Calculated properties

Zr6CrRu5 (space group Immm) by r²SCAN -> bulk resistivity times mean free path along the axis where the product is largest 23.0 ×10⁻¹⁶ Ω m², transport spin polarisation 25 %
orthorhombic Mn2Co3Ge (space group Cmmm) by r²SCAN -> bulk resistivity times mean free path along the axis where the product is largest 19.7 ×10⁻¹⁶ Ω m², transport spin polarisation 65 %
CrB-type YSi by r²SCAN -> bulk resistivity times mean free path along the axis where the product is largest 57.3 ×10⁻¹⁶ Ω m²
trigonal SrCaPt2Ga2 (space group P-3m1) by r²SCAN -> bulk resistivity times mean free path along the axis where the product is largest 29.9 ×10⁻¹⁶ Ω m²
tetragonal Sr2TaPt7P3 (space group I-4m2) by r²SCAN -> bulk resistivity times mean free path along the axis where the product is largest 43.2 ×10⁻¹⁶ Ω m²
tetragonal Pt5AgAs (space group P4/mmm) by r²SCAN -> bulk resistivity times mean free path along the axis where the product is largest 10.2 ×10⁻¹⁶ Ω m²
orthorhombic Ag3CrS4 (space group Pmn21) by r²SCAN -> bulk resistivity times mean free path along the axis where the product is largest 81.8 ×10⁻¹⁶ Ω m², transport spin polarisation 100 %
Pd8SnGe2 (space group Immm) by r²SCAN -> bulk resistivity times mean free path along the axis where the product is largest 21.8 ×10⁻¹⁶ Ω m²
hexagonal Nb2MnSi3 (space group P63/mmc) by r²SCAN -> bulk resistivity times mean free path along the axis where the product is largest 26.9 ×10⁻¹⁶ Ω m², transport spin polarisation 5 %
monoclinic Sc3MgO (space group Cm) by r²SCAN -> bulk resistivity times mean free path along the axis where the product is largest 39.9 ×10⁻¹⁶ Ω m²
hexagonal Y5In3Al (space group P63/mcm) by r²SCAN -> bulk resistivity times mean free path along the axis where the product is largest 55.7 ×10⁻¹⁶ Ω m², transport spin polarisation 4 %
Zr2Nb4Au3C3 (space group C2/c) by r²SCAN -> bulk resistivity times mean free path along the axis where the product is largest 27.6 ×10⁻¹⁶ Ω m²
orthorhombic VCr3 (space group Cmcm) by r²SCAN -> bulk resistivity times mean free path along the axis where the product is largest 13.8 ×10⁻¹⁶ Ω m², transport spin polarisation 0.0 %
tetragonal Ni2MnSi (space group P4/mmm) by r²SCAN -> bulk resistivity times mean free path along the axis where the product is largest 32.2 ×10⁻¹⁶ Ω m²
tetragonal TiNb2Rh (space group P4mm) by r²SCAN -> bulk resistivity times mean free path along the axis where the product is largest 16.6 ×10⁻¹⁶ Ω m²
YMn4P2 (space group P42/mnm) by r²SCAN -> bulk resistivity times mean free path along the axis where the product is largest 32.6 ×10⁻¹⁶ Ω m²
hexagonal YAl3 (space group P63/mmc) by r²SCAN -> bulk resistivity times mean free path along the axis where the product is largest 21.9 ×10⁻¹⁶ Ω m²
monoclinic Y6Te2Se (space group C2/m) by r2SCAN+rVV10 -> bulk resistivity times mean free path along the axis where the product is largest 69.3 ×10⁻¹⁶ Ω m²
monoclinic SrEu2NpO6 (space group C2/m) by r2SCAN+U -> bulk resistivity times mean free path along the axis where the product is largest 287 ×10⁻¹⁶ Ω m²
hexagonal Yb2Cu4As3 (space group P-62m) by r²SCAN -> bulk resistivity times mean free path along the axis where the product is largest 55.0 ×10⁻¹⁶ Ω m²
monoclinic Zr3Pd4Cu2 (space group C2/m) by r²SCAN -> bulk resistivity times mean free path along the axis where the product is largest 32.7 ×10⁻¹⁶ Ω m²
hexagonal Sr2YZn6 (space group P6/mmm) by r²SCAN -> bulk resistivity times mean free path along the axis where the product is largest 13.9 ×10⁻¹⁶ Ω m²
Zr2Cu2Zn15 (space group R-3m) by r²SCAN -> bulk resistivity times mean free path along the axis where the product is largest 19.0 ×10⁻¹⁶ Ω m²
Hf2ZrNi4Ge4 (space group Immm) by r²SCAN -> bulk resistivity times mean free path along the axis where the product is largest 74.1 ×10⁻¹⁶ Ω m²